Calculated properties

## D022 niobium trialuminide [I4/mmm, No. 139]
PBE results
density: 4.51 g/cm³
energy above competing phases: -69 meV/atom
cohesive energy: 4.74 eV/atom
states at Fermi level: 0.15 per eV per atom
expt.: NbAl3 (DO22, I4/mmm): density = 4.5 g/cm³ (approximate)

## tetragonal NaGaSe2 [I-42d, No. 122]
r2SCAN results
density: 3.94 g/cm³
cohesive energy: 3.26 eV/atom